| compound | space group | case | functional | median free path (heat carriers) [nm] | median speed (heat carriers) [km/s] | median lifetime (heat carriers) [ps] |
|---|---|---|---|---|---|---|
| Sc2SiS | R-3m | at 600 K | r2SCAN meta-GGA | 10 | 3.2 | 3.0 |
| InP₄N₇ | Pmn2₁ | at T = 600 K | r2SCAN meta-GGA | 3.9 | 2.5 | 1.5 |
| TaFeRuGa | F4̄3m | at T = 600 K | r2SCAN meta-GGA | 21 | 2.8 | 7.5 |
| 211 MAX phase vanadium aluminium carbide | - | at T = 600 K | r2SCAN meta-GGA | 32 | 3.4 | 9.1 |
| CuMnTeO₆ | P4₂nm | at T = 600 K | r2SCAN+U | 10 | 3.2 | 2.9 |
| Na₃Cd₂SbO₆ | C2/m | at T = 300 K | r2SCAN meta-GGA | 41 | 3.1 | 12 |
| La₃BiS₆ | R3̄ | at T = 300 K | r2SCAN+rVV10 | 64 | 1.8 | 31 |
| magnesium metastannate (MgSnO₃) | R3c | at T = 300 K | r2SCAN meta-GGA | 91 | 3.9 | 22 |
| Tb3Cu3Sb4 | I-43d | at 300 K | r2SCAN meta-GGA | 33 | 2.2 | 11 |
| spiroffite-type Co₂Te₃O₈ | - | at T = 300 K | r2SCAN+U | 25 | 2.1 | 11 |
| Sc₃AsTe₃ | P6₃/m | at T = 300 K | r2SCAN+rVV10 | 39 | 2.0 | 20 |
| TiO(IO₃)₂ | Cmc2₁ | at T = 300 K | r2SCAN+rVV10 | 15 | 2.5 | 6.1 |
| La4Cu6MnS10 | P-1 | at 300 K | r2SCAN meta-GGA | 20 | 2.4 | 6.6 |
| Hf₃ZrO₈ | P1 | at T = 600 K | r2SCAN meta-GGA | 21 | 3.0 | 5.9 |
| Dy₂NiMnO₆ double perovskite | - | at T = 300 K | r2SCAN+U | 72 | 3.0 | 19 |